Task: estimate the r²SCAN+rVV10 result for ErMo(CN)₈·4H₂O (space group P4/nmm, No. 129).
Answer: 5d-projected electron count per Er site in the occupied bands 1.2, barycentre of the filled part of the Er 5d band referenced to the valence band edge Ev -3.78 eV, 4d-projected electron count per Mo site in the occupied bands 4.7, barycentre of the filled part of the Mo 4d band referenced to the valence band edge Ev -4.04 eV, 2p-projected electron count per C site in the occupied bands 2.5 and barycentre of the filled part of the C 2p band referenced to the valence band edge Ev -3.11 eV

Task: estimate the MS0 result for ordered GeS₀.₈Se₁.₂ (space group P3m1, No. 156).
Answer: calculated band-gap energy 0.0 eV

Q: What does r2SCAN give for K₂Cu₃P₄O₁₂F₄ (space group P2₁/c, No. 14)?
A: The stiffness matrix element C44 is 22.0 GPa, the stiffness matrix element C55 is 19.9 GPa, the stiffness matrix element C66 is 27.5 GPa, the stiffness matrix element C15 is 14.2 GPa, the stiffness matrix element C25 is 0.2 GPa and the stiffness matrix element C35 is 2.6 GPa.

Q: What does r2SCAN give for Mn₃Co₄Ge (space group P4/mmm, No. 123)?
A: The K0 is 207 GPa.